Computed values

Calculations on an atomically thin sheet of Nb₂TiSnS₈ (C2, no. 5) (1 monolayer) with HSE06+D3(BJ) yield a calculated band gap of 0.00 eV. With r²SCAN, we obtain for Cu6Au8Ga (R-3) a mean Bader charge (Cu) of 0.30 e, a mean Bader charge (Au) of -0.28 e and a mean Bader charge (Ga) of 0.43 e. Calculations on amorphous Ge₁₃Sb₉Te₇₈ with r2SCAN+rVV10 (remark: a learned potential made the glass; this method failed its lab check; its conductivities tend to be low) yield a Allen-Feldman thermal conductivity at 300 K of 0.136 W/(m K) and a thermal diffusivity at 300 K of 0.120 mm²/s. With r²SCAN, we obtain for CuIr₆Rh₅ (Immm, no. 71) a nearest neighbours (Rh–Rh) of 2.67 Å, a nearest neighbours (Rh–Ir) of 2.68 Å and a nearest neighbours (Ir–Cu) of 2.69 Å. With r2SCAN+rVV10, we obtain for La6GeAs5 (C2/m) a plasma frequency of 2.40 eV, a rms Fermi velocity of 3.28 ×10⁵ m/s, a resistivity times mean free path of 29.8 ×10⁻¹⁶ Ω m², a lowest plasma frequency of 2.29 eV, a highest plasma frequency of 2.50 eV and a resistivity times mean free path along best axis of 27.6 ×10⁻¹⁶ Ω m². With HSE, we obtain for ScCoTlF₆ (C2/m, no. 12) a sizes of the largest moments within atomic spheres (Co) of 2.63 μB. Calculations on the C_N defect in anti-ReO3 copper nitride with r2SCAN with HSE06 band edges yield a unpaired electrons (charge 0) of 1 and a unpaired electrons (charge -1) of 0.00. Calculations on Cd₂Ba₃Li₂As₄ (P3̄m1, no. 164) with r2SCAN+rVV10 yield an electrons per atom (filled shells, As 4p) of 4.9 and a band centre from the valence band top (filled shells, As 4p) of -1.51 eV. When HfS2 (P-3m1) is measured, the bulk modulus is 31.9 GPa. With r2SCAN+rVV10, we obtain for hafnium disulfide (R3̄m, no. 166) a bulk modulus of 38 GPa. Calculations on valence-band holes in GeIr₂Se₅ (P2/m, no. 10) with HSE06 with spin–orbit coupling yield a highest power factor over relaxation time (300 K) of 12 ×10¹⁰ W/(m K² s), a highest power factor over relaxation time (600 K) of 19 ×10¹⁰ W/(m K² s) and a highest power factor over relaxation time (900 K) of 25 ×10¹⁰ W/(m K² s). With r2SCAN+rVV10, we obtain for LaHAt₂ (P6₃/mmc, no. 194) a hole mass (in the ab plane) of 1.2 m_e and a hole mass (along c) of 2.4 m_e. With r²SCAN, we obtain for BaSc₂O₇B₂ (R32, no. 155) a shear modulus of 16.1 GPa, a Young's modulus of 44.9 GPa, a Poisson ratio of 0.40, a density of 2.82 g/cm³, a hydrostatic bulk modulus of 72.4 GPa and a universal anisotropy index of 3.4. Calculations on Cu₅O₁₃P₃ (P2₁/m, no. 11) with r²SCAN yield a net magnetic moment of 0.00 μB per atom. With r²SCAN, we obtain for Sc2GeN (R-3m) a quadrupole coupling size (Ge) of 114 MHz, a highest NQR line (Ge) of 19.1 MHz, a field gradient Vzz (N) of 0.08 ×10²¹ V/m², a field gradient's asymmetry (N) of 0.00, a quadrupole coupling size (N) of 0.040 MHz and a highest NQR line (N) of 0.030 MHz. With GGA-PBEsol, we obtain for Cd4Se3Te (Cm) a formation energy of -0.51 eV per atom. With rev-vdW-DF2, we obtain for PtSnS₂Se₂ (P3̄m1, no. 164) (remark: without LO-TO splitting) a highest zone-center phonon frequency of 311 cm⁻¹. Calculations on CrWHf (Imma, no. 74) with r²SCAN yield a field gradient Vzz (Cr) of -3.07 ×10²¹ V/m², a field gradient's asymmetry (Cr) of 0.23, a quadrupole coupling size (Cr) of 11.1 MHz and a highest NQR line (Cr) of 5.62 MHz. With r²SCAN, we obtain for Ti₂CuO₅ (C2/c, no. 15) (evaluated at temperature T = 300 K) a lattice thermal conductivity (a) of 5.0 W/(m K), a lattice thermal conductivity (b) of 4.8 W/(m K) and a lattice thermal conductivity (c) of 6.9 W/(m K). With r²SCAN, we obtain for CaScZrPt2 (I-4m2) a field gradient Vzz (Ca) of 1.79 ×10²¹ V/m², a field gradient's asymmetry (Ca) of 0.00, a quadrupole coupling size (Ca) of 1.77 MHz, a highest NQR line (Ca) of 0.379 MHz, a field gradient Vzz (Sc) of 3.23 ×10²¹ V/m² and a field gradient's asymmetry (Sc) of 0.00. Calculations on conduction-band electrons in AlGaCaSe₄ (P4/nbm, no. 125) with r2SCAN with spin–orbit coupling yield a highest power factor over relaxation time (300 K) of 13 ×10¹⁰ W/(m K² s), a highest power factor over relaxation time (600 K) of 37 ×10¹⁰ W/(m K² s) and a highest power factor over relaxation time (900 K) of 56 ×10¹⁰ W/(m K² s). With HSE, we obtain for UGd₂O₆ (P3̄m1, no. 164) a net magnetic moment of 0.00 μB per atom. With r2SCAN with HSE06 band edges, we obtain for interstitial Ti in La2TiO5 (Pnma) (remark: further charges may be stable) a transition level above valence band (+4/+3) of 3.01 eV, a transition level below conduction band (+4/+3) of 2.12 eV, a transition level above valence band (+3/+2) of 3.22 eV, a transition level below conduction band (+3/+2) of 1.90 eV, a transition level above valence band (+2/+1) of 3.98 eV and a transition level below conduction band (+2/+1) of 1.14 eV. With r2SCAN with HSE06 band edges, we obtain for interstitial H in SrGa2O4 (P21) a transition level above valence band (+1/-1) of 3.97 eV and a transition level below conduction band (+1/-1) of 0.84 eV. Calculations on SnZr₃O (Cmcm, no. 63) with r²SCAN yield an elastic constant (C11) of 169 GPa, an elastic constant (C12) of 126 GPa, an elastic constant (C13) of 135 GPa, an elastic constant (C22) of 192 GPa, an elastic constant (C23) of 96.5 GPa and an elastic constant (C33) of 236 GPa. With r²SCAN, we obtain for CuLa₂Sb₄ (P4̄m2, no. 115) a plasma energy of 4.6 eV, a root mean square Fermi speed of 0.80 ×10⁶ m/s, a states of both spins at Fermi level of 0.36 per eV per atom, an electron phonon coupling lambda of 0.39, a transport electron phonon coupling of 0.61 and a phonon energy below which half of the transport coupling lies of 9.4 meV. With r²SCAN, we obtain for Ca₃PoO₆ (R3̄, no. 148) a formation energy of -2.40 eV per atom. Calculations on Pb2OBrF (Cmme) with HSE yield a calculated band gap of 3.21 eV. Calculations on CdCu₂GeS₃Se (Cm, no. 8) with HSE yield a bulk modulus of 68 GPa. Calculations on electrons in V2O5 (Pnma) with r2SCAN with spin–orbit coupling yield a Seebeck coefficient at 600 K (doping 1e+18 per cm³) of -763 μV/K, a Seebeck coefficient at 600 K (doping 1e+19 per cm³) of -564 μV/K, a Seebeck coefficient at 600 K (doping 1e+20 per cm³) of -367 μV/K and a Seebeck coefficient at 600 K (doping 1e+21 per cm³) of -174 μV/K. Calculations on the Mg_Hf-Ti_Hf associate in HZO (Pc, no. 7) (chemically ordered alloy) with HSE (remark: the host may rearrange around Mg_Hf(0)) yield a binding energy (positive if they attract) (between neutral defects) of 0.37 eV. Calculations on the Hᵢ defect in PtCdGeO₅ (C2/c, no. 15) with r2SCAN with HSE06 band edges yield a transition level above valence band (+1/0) of 1.68 eV, a transition level below conduction band (+1/0) of 0.68 eV, a transition level above valence band (0/-1) of 1.69 eV and a transition level below conduction band (0/-1) of 0.68 eV. With r2SCAN+rVV10, we obtain for an atomically thin sheet of Te₂As₂S (bilayer, parallel stacking, Te over As) an ionization potential of 4.93 eV.